Calculated properties

| Compound | Space group | Functional | Result |
|---|---|---|---|
| ZrZn$_{2}$ | P6$_{3}$/mmc, no. 194 | r2SCAN meta-GGA | plasma energy ħω_p 2.67 eV; rms electron group velocity at E$_{F}$ 4.24 ×10⁵ m/s; resistivity–mean free path product (ρλ) 30.7 ×10⁻¹⁶ Ω m²; minimum unscreened plasma frequency 1.94 eV; highest plasma frequency ω$_{p}$ in any direction 2.97 eV; resistivity–mean free path product along the best axis 25.3 ×10⁻¹⁶ Ω m² |
| Pd$_{7}$InGe$_{2}$ | I4/mmm, no. 139 | r2SCAN meta-GGA | ε′(633 nm) -8.1; Im(ε) at 633 nm 19 |